First-principles data

BaCuHg2F8 (space group P-1); DFT (r2SCAN); net magnetization 0.00 Bohr magnetons per atom
Nb2Fe2BaO9 (space group Fmm2); r²SCAN+U; net magnetization 0.00 Bohr magnetons per atom
CuBa2SeO6 (space group I4/mmm); hybrid DFT (HSE06); net magnetization 0.00 Bohr magnetons per atom
AlPt6Sr2 (space group C2/m); r²SCAN+rVV10; net magnetization 0.00 Bohr magnetons per atom